amorphous Zr-Al-O (cation ratio Zr:Al = 68:32) by r2SCAN+rVV10 (remark: a learned potential made the glass; this method failed its lab check; its conductivities tend to be low) -> Allen-Feldman thermal conductivity at 300 K 1.06 W/(m K), thermal diffusivity at 300 K 0.422 mm²/s
Mg$_8$ZnN$_6$ (P6$_3$/mcm) by DFT-HSE06 -> formation energy -0.65 eV per atom
beta-MgMoO$_4$ (C2/m), $\mathrm{H_{i}}$, growth conditions most conducive to defect formation by r2SCAN with HSE06 band edges -> formation energy with Fermi level at valence band top (charge +1) -2.19 eV, formation energy with Fermi level at valence band top (charge 0) 1.44 eV, formation energy with Fermi level at valence band top (charge -1) 6.18 eV
tetragonal ZnGeAs$_2$(110)/triclinic Ca$_2$V$_2$O$_7$(001) by r2SCAN+rVV10 -> work of separation 0.47 J/m², shortest distance across 1.84 Å, interface dipole -0.39 eV
SrTiGeO5 (P21/c), at 600 K by DFT-r2SCAN -> frequency below which heat is carried (50%) 77 cm-1, frequency below which heat is carried (90%) 406 cm-1
half-Heusler LiGaSi by DFT-r2SCAN -> electron Frohlich coupling 0.074, electron polaron binding 3.2 meV, electron polaron mass 0.30 m_e, hole Frohlich coupling 0.061, hole polaron binding 2.6 meV, hole polaron mass 0.19 m_e
CaY$_2$Ag$_2$ (P4/mbm) by DFT-r2SCAN -> resistivity times mean free path along worst axis 22.0 ×10⁻¹⁶ Ω m²
K$_2$PbNi(NO$_2$)$_6$ (Fm$\bar{3}$) by DFT-HSE06 -> theoretical band gap 3.24 eV
Li$_2$InGaTe$_4$ (I$\bar{4}$) by DFT (LDA) -> formation energy -0.59 eV per atom
C10H16N2S2 (C2/c) by r2SCAN + SOC -> valence spin splitting 0.00 meV, valence spin splitting coefficient α 0.00 eV Å, conduction spin splitting 0.00 meV, conduction spin splitting coefficient α 0.00 eV Å
TiCu$_5$ (P$\bar{6}$2m), spin-orbit: if heavy by r2SCAN with the coupling to phonons -> Sommerfeld coefficient γ in r2SCAN, with any correction for spin-orbit coupling 16.51 mJ/(mol K²)
BaCuSn$_2$ (Cmcm) by r2SCAN+rVV10 -> density 6.77 g/cm³, energy above competing phases 18 meV/atom, cohesive energy 3.85 eV/atom, states at Fermi level 0.43 per eV per atom
Na$_3$Rh$_3$GeO$_8$ (R$\bar{3}$m) by DFT-r2SCAN -> energy above hull 1 meV/atom, cohesive energy 4.54 eV/atom, density 5.66 g/cm³
TiTaNb$_4$ (C2/m) by DFT-r2SCAN -> states at the Fermi level 1.57 per eV per atom
Rb2CsNbS4 (I-42m) by SevenNet-0 (machine-learned potential) (remark: doubtful: it relaxed to a cell whose proportions differ from the given one's by over 8%) -> elastic constant C44 6.13 GPa, Poisson's ratio (Hill average) 0.346, longitudinal speed of sound in a polycrystal 2.692 km/s, transverse speed of sound in a polycrystal 1.306 km/s, elastic Debye temperature 124.5 K
YMg$_2$Cu$_3$ (P6$_3$/mmc) by DFT-r2SCAN -> nearest neighbours (Cu–Cu) 2.56 Å, nearest neighbours (Mg–Cu) 2.62 Å, nearest neighbours (Y–Cu) 2.89 Å